Calculated properties

- Hf4O7(CO3) (P21): DFT (r2SCAN) unit cell volume 347.7 Å³, number of atoms in the cell 30
- ThHS (I4/mmm): r²SCAN+rVV10 volume of the unit cell (Z = 4) 217.7 Å³
- Sr2CrWO6 double perovskite (I4/m): MACE-MPA-0 (machine-learned potential) cell volume V (Z = 2) 254.9 Å³
- TaSTe (I-4m2): DFT (PBEsol) unit cell volume (24 atoms) 568.4 Å³
- Mg2Cd2PdPtCu6 (R3m): DFT (PBEsol) volume of the unit cell (hexagonal axes) 528.4 Å³, number of atoms in the cell 36
- Pb2UO5 (C2/c): DFT (r2SCAN) unit-cell volume 535.0 Å³, number of formula units Z 4
- Fe2V2O5F3 (Pm): r²SCAN+U volume of the conventional unit cell (12 atoms) 129.0 Å³, volume per atom 10.75 Å³
- YAg2 (I4/mmm): rev-vdW-DF2 unit-cell volume 126.5 Å³, number of atoms in the cell 6